Calculated properties

[r2SCAN] BaSrCaTaO6 [#8] (remark: doubtful: the cell and its end members may not have kept one structure): energy of mixing from Ba2CaTaO6 and Sr2CaTaO6 in the C2/m structure = 5.806 meV/atom